Simulation summary

With r2SCAN+U, we obtain for Ni-diopside (NiCaSi₂O₆) an E_f of -2.88 eV per atom.

Calculations on Y2TiRuSi2 (P-4m2) with DFT-r2SCAN yield a free-carrier plasma frequency of 3.14 eV, a root-mean-square Fermi velocity of 3.81 ×10⁵ m/s, a product of resistivity and mean free path of 19.7 ×10⁻¹⁶ Ω m², a smallest principal plasma frequency of 2.39 eV, a maximum Drude plasma frequency of 3.45 eV and a ρλ product along the best axis of 16.8 ×10⁻¹⁶ Ω m².

With MS-B86bl, we obtain for Mo substituting for Ti (next to 3 Ni and 11 Ti) in Ti13Ni2 (P-1) (3.85% Mo) a density of states N(E) averaged over approximately EF ± 0.4 eV of 1.209 states/eV per atom.

Calculations on rhombohedral Y₈GeP₃S₄ (R3̄m) with DFT-r2SCAN yield a shear modulus of elasticity of 60.9 GPa, an elastic modulus of 149 GPa, a ν of 0.22, a ρ_calc of 4.65 g/cm^3, a bulk modulus of 88.6 GPa and an elastic anisotropy (universal index) of 0.50.

With DFT-r2SCAN, we obtain for a substitutionally disordered alloy of C₀.₉₆₉Si₀.₀₃₁ (Fd3̄m) a mixing enthalpy of 116.3 meV/atom, a solid-solution interaction parameter W of 3.899 eV per shared site, a ρ_calc of 3.51 g/cm^3 and a V/V_Vegard − 1 of 0.0 %.

With DFT-r2SCAN, we obtain for RaNiH6 (R-3m) a principal EFG component Vzz at the H site of 1.20 ×10²¹ V/m², a quadrupole asymmetry parameter for hydrogen of 0.15, a magnitude of CQ(H) of 0.083 MHz and a highest H NQR frequency of 0.066 MHz.

With SevenNet-l3i5 (machine-learned potential), we obtain for orthorhombic NbTaBa₂O₇ (Amm2) (remark: without LO-TO splitting) a highest Γ-point phonon frequency of 827 cm-1.

With DFT-r2SCAN, we obtain for RbPaNpO6 (Imma) a V/N of 19.5 Å^3/atom.